First-principles data

When KYO2 (R-3m) is calculated with r2SCAN, the molar heat capacity at constant volume at 50 K is 14.4 J/(mol K), the molar heat capacity at constant volume at 100 K is 41.2 J/(mol K), the molar heat capacity at constant volume at 200 K is 73.2 J/(mol K), the molar heat capacity at constant volume at 298 K is 85.6 J/(mol K), the molar heat capacity at constant volume at 600 K is 96.0 J/(mol K) and the molar heat capacity at constant volume at 1000 K is 98.4 J/(mol K).

When B2SeS2 (I41md) is calculated with r2SCAN, the molar heat capacity at constant volume at 50 K is 13.0 J/(mol K), the molar heat capacity at constant volume at 100 K is 34.5 J/(mol K), the molar heat capacity at constant volume at 200 K is 68.0 J/(mol K), the molar heat capacity at constant volume at 298 K is 89.5 J/(mol K), the molar heat capacity at constant volume at 600 K is 113.5 J/(mol K) and the molar heat capacity at constant volume at 1000 K is 120.5 J/(mol K).

In the lab, CaSe (Fm-3m) shows a heat capacity of 48.1 J/(mol K) (B1, 298.15 K). When rock-salt CaSe (Fm-3m) is calculated with r2SCAN+rVV10, the molar heat capacity at constant volume at 50 K is 14.4 J/(mol K), the molar heat capacity at constant volume at 100 K is 33.4 J/(mol K), the molar heat capacity at constant volume at 200 K is 44.6 J/(mol K), the molar heat capacity at constant volume at 298 K is 47.4 J/(mol K), the molar heat capacity at constant volume at 600 K is 49.2 J/(mol K) and the molar heat capacity at constant volume at 1000 K is 49.6 J/(mol K).

When YBO3 (P-1) is calculated with r2SCAN, the molar heat capacity at constant volume at 50 K is 10.0 J/(mol K), the molar heat capacity at constant volume at 100 K is 33.0 J/(mol K), the molar heat capacity at constant volume at 200 K is 63.5 J/(mol K), the molar heat capacity at constant volume at 298 K is 81.0 J/(mol K), the molar heat capacity at constant volume at 600 K is 106.0 J/(mol K) and the molar heat capacity at constant volume at 1000 K is 117.0 J/(mol K).

When HfTiS4 (C2/m) is calculated with r2SCAN+rVV10, the molar heat capacity at constant volume at 50 K is 30.0 J/(mol K), the molar heat capacity at constant volume at 100 K is 72.0 J/(mol K), the molar heat capacity at constant volume at 200 K is 118.8 J/(mol K), the molar heat capacity at constant volume at 298 K is 134.4 J/(mol K), the molar heat capacity at constant volume at 600 K is 145.8 J/(mol K) and the molar heat capacity at constant volume at 1000 K is 148.2 J/(mol K).

When Ag6SnTe4 (Fmm2) is calculated with r2SCAN+rVV10, the molar heat capacity at constant volume at 50 K is 180 J/(mol K), the molar heat capacity at constant volume at 100 K is 242 J/(mol K), the molar heat capacity at constant volume at 200 K is 265 J/(mol K), the molar heat capacity at constant volume at 298 K is 271 J/(mol K), the molar heat capacity at constant volume at 600 K is 274 J/(mol K) and the molar heat capacity at constant volume at 1000 K is 274 J/(mol K).

When BaPb2IF5 (P4/nmm) is calculated with r2SCAN, the molar heat capacity at constant volume at 50 K is 85.5 J/(mol K), the molar heat capacity at constant volume at 100 K is 146.7 J/(mol K), the molar heat capacity at constant volume at 200 K is 195.3 J/(mol K), the molar heat capacity at constant volume at 298 K is 210.6 J/(mol K), the molar heat capacity at constant volume at 600 K is 220.5 J/(mol K) and the molar heat capacity at constant volume at 1000 K is 223.2 J/(mol K).

We ran r2SCAN on SnGeO4 (I41md) and found that its molar heat capacity at constant volume at 50 K is 10.2 J/(mol K), its molar heat capacity at constant volume at 100 K is 36.6 J/(mol K), its molar heat capacity at constant volume at 200 K is 80.4 J/(mol K), its molar heat capacity at constant volume at 298 K is 106.8 J/(mol K), its molar heat capacity at constant volume at 600 K is 135.6 J/(mol K) and its molar heat capacity at constant volume at 1000 K is 144.6 J/(mol K).

We ran r2SCAN on perovskite caesium calcium hydride (CsCaH3) and found that its molar heat capacity at constant volume at 50 K is 26.0 J/(mol K), its molar heat capacity at constant volume at 100 K is 41.5 J/(mol K), its molar heat capacity at constant volume at 200 K is 63.5 J/(mol K), its molar heat capacity at constant volume at 298 K is 81.0 J/(mol K), its molar heat capacity at constant volume at 600 K is 107.5 J/(mol K) and its molar heat capacity at constant volume at 1000 K is 117.5 J/(mol K).

When SrInF5 (C2/c) is calculated with r2SCAN, the molar heat capacity at constant volume at 50 K is 27.3 J/(mol K), the molar heat capacity at constant volume at 100 K is 74.9 J/(mol K), the molar heat capacity at constant volume at 200 K is 130.9 J/(mol K), the molar heat capacity at constant volume at 298 K is 151.9 J/(mol K), the molar heat capacity at constant volume at 600 K is 168.7 J/(mol K) and the molar heat capacity at constant volume at 1000 K is 172.2 J/(mol K).

We ran r2SCAN on Ag2MnGeS4 (I-4) and found that its molar heat capacity at constant volume at 50 K is 67.2 J/(mol K), its molar heat capacity at constant volume at 100 K is 116.0 J/(mol K), its molar heat capacity at constant volume at 200 K is 165.6 J/(mol K), its molar heat capacity at constant volume at 298 K is 182.4 J/(mol K), its molar heat capacity at constant volume at 600 K is 195.2 J/(mol K) and its molar heat capacity at constant volume at 1000 K is 197.6 J/(mol K).

When Sc3GaC (Pm-3m) is calculated with r2SCAN, the molar heat capacity at constant volume at 50 K is 23.0 J/(mol K), the molar heat capacity at constant volume at 100 K is 58.5 J/(mol K), the molar heat capacity at constant volume at 200 K is 92.5 J/(mol K), the molar heat capacity at constant volume at 298 K is 107.0 J/(mol K), the molar heat capacity at constant volume at 600 K is 119.5 J/(mol K) and the molar heat capacity at constant volume at 1000 K is 123.0 J/(mol K).

When Ag2C2O5 (P1) is calculated with r2SCAN, the molar heat capacity at constant volume at 50 K is 56.7 J/(mol K), the molar heat capacity at constant volume at 100 K is 93.6 J/(mol K), the molar heat capacity at constant volume at 200 K is 126.0 J/(mol K), the molar heat capacity at constant volume at 298 K is 147.6 J/(mol K), the molar heat capacity at constant volume at 600 K is 188.1 J/(mol K) and the molar heat capacity at constant volume at 1000 K is 207.9 J/(mol K).

When InAlS2 (C2/m) is calculated with r2SCAN+rVV10, the molar heat capacity at constant volume at 50 K is 33.2 J/(mol K), the molar heat capacity at constant volume at 100 K is 55.6 J/(mol K), the molar heat capacity at constant volume at 200 K is 78.8 J/(mol K), the molar heat capacity at constant volume at 298 K is 88.4 J/(mol K), the molar heat capacity at constant volume at 600 K is 96.8 J/(mol K) and the molar heat capacity at constant volume at 1000 K is 98.8 J/(mol K).

When Ga2Se2S (Cc) is calculated with r2SCAN, the molar heat capacity at constant volume at 50 K is 38.5 J/(mol K), the molar heat capacity at constant volume at 100 K is 74.5 J/(mol K), the molar heat capacity at constant volume at 200 K is 105.5 J/(mol K), the molar heat capacity at constant volume at 298 K is 115.5 J/(mol K), the molar heat capacity at constant volume at 600 K is 122.0 J/(mol K) and the molar heat capacity at constant volume at 1000 K is 124.0 J/(mol K).

We ran r2SCAN+U+rVV10 on CoMn3O8 (R-3m) and found that its molar heat capacity at constant volume at 50 K is 16 J/(mol K), its molar heat capacity at constant volume at 100 K is 49 J/(mol K), its molar heat capacity at constant volume at 200 K is 140 J/(mol K), its molar heat capacity at constant volume at 298 K is 203 J/(mol K), its molar heat capacity at constant volume at 600 K is 270 J/(mol K) and its molar heat capacity at constant volume at 1000 K is 288 J/(mol K).

When Cu2Cr3HfSe8 (R-3m) is calculated with r2SCAN, the molar heat capacity at constant volume at 50 K is 102 J/(mol K), the molar heat capacity at constant volume at 100 K is 225 J/(mol K), the molar heat capacity at constant volume at 200 K is 308 J/(mol K), the molar heat capacity at constant volume at 298 K is 329 J/(mol K), the molar heat capacity at constant volume at 600 K is 344 J/(mol K) and the molar heat capacity at constant volume at 1000 K is 347 J/(mol K).

We ran r2SCAN+U on Sr10FeRu4O20 (I4/m) and found that its molar heat capacity at constant volume at 50 K is 140 J/(mol K), its molar heat capacity at constant volume at 100 K is 368 J/(mol K), its molar heat capacity at constant volume at 200 K is 620 J/(mol K), its molar heat capacity at constant volume at 298 K is 728 J/(mol K), its molar heat capacity at constant volume at 600 K is 830 J/(mol K) and its molar heat capacity at constant volume at 1000 K is 858 J/(mol K).

We ran r2SCAN+U on delafossite silver iron oxide (AgFeO2) (R-3m) and found that its molar heat capacity at constant volume at 50 K is 17.2 J/(mol K), its molar heat capacity at constant volume at 100 K is 37.6 J/(mol K), its molar heat capacity at constant volume at 200 K is 66.4 J/(mol K), its molar heat capacity at constant volume at 298 K is 80.8 J/(mol K), its molar heat capacity at constant volume at 600 K is 94.4 J/(mol K) and its molar heat capacity at constant volume at 1000 K is 97.6 J/(mol K).

When gadolinium zirconate (Gd2Zr2O7) (C2/m) is calculated with r2SCAN, the molar heat capacity at constant volume at 50 K is 44 J/(mol K), the molar heat capacity at constant volume at 100 K is 104 J/(mol K), the molar heat capacity at constant volume at 200 K is 180 J/(mol K), the molar heat capacity at constant volume at 298 K is 218 J/(mol K), the molar heat capacity at constant volume at 600 K is 256 J/(mol K) and the molar heat capacity at constant volume at 1000 K is 267 J/(mol K).

When C6H4CuN5 (P-1) is calculated with r2SCAN+rVV10, the molar heat capacity at constant volume at 50 K is 32 J/(mol K), the molar heat capacity at constant volume at 100 K is 70 J/(mol K), the molar heat capacity at constant volume at 200 K is 118 J/(mol K), the molar heat capacity at constant volume at 298 K is 162 J/(mol K), the molar heat capacity at constant volume at 600 K is 266 J/(mol K) and the molar heat capacity at constant volume at 1000 K is 328 J/(mol K).

When Sc(NH3)Br3 (P-1) is calculated with r2SCAN+rVV10, the molar heat capacity at constant volume at 50 K is 55.2 J/(mol K), the molar heat capacity at constant volume at 100 K is 93.6 J/(mol K), the molar heat capacity at constant volume at 200 K is 122.4 J/(mol K), the molar heat capacity at constant volume at 298 K is 135.2 J/(mol K), the molar heat capacity at constant volume at 600 K is 155.2 J/(mol K) and the molar heat capacity at constant volume at 1000 K is 169.6 J/(mol K).

Experimentally, Ta2C (P-3m1) has a heat capacity of 14.6 cal/(mol K). We ran r2SCAN on ditantalum carbide (Ta2C) (Pnma) and found that its molar heat capacity at constant volume at 50 K is 12.9 J/(mol K), its molar heat capacity at constant volume at 100 K is 33.3 J/(mol K), its molar heat capacity at constant volume at 200 K is 49.8 J/(mol K), its molar heat capacity at constant volume at 298 K is 59.1 J/(mol K), its molar heat capacity at constant volume at 600 K is 69.6 J/(mol K) and its molar heat capacity at constant volume at 1000 K is 72.9 J/(mol K).

We ran r2SCAN on CaVOSe2 (C2/m) and found that its molar heat capacity at constant volume at 50 K is 30.0 J/(mol K), its molar heat capacity at constant volume at 100 K is 70.0 J/(mol K), its molar heat capacity at constant volume at 200 K is 101.5 J/(mol K), its molar heat capacity at constant volume at 298 K is 112.0 J/(mol K), its molar heat capacity at constant volume at 600 K is 121.0 J/(mol K) and its molar heat capacity at constant volume at 1000 K is 123.5 J/(mol K).